Simulation summary

Formula; Space group; System; Functional; Result
cubic AlAs; -; 0.5 GPa; DFT-r2SCAN; hole mass (harmonic mean over directions) 0.268 m_e
As2 Sr1 Zn2; I4/mmm, #139; without spin polarization; DFT-r2SCAN; "density 5.62 g/cm³; cohesive energy 2.83 eV/atom"
ordered W0.6Mo0.4; I4/mmm, #139; -; AM05; density of states within about 0.2 eV of the Fermi level 0.504 states/eV per atom
Cu3 Na1 O12 Ru4; Im-3, #204; -; DFT-r2SCAN; "largest atomic moment 1.05 μB; magnetisation 0.35 T; size of the spin polarisation at Fermi level 100 %"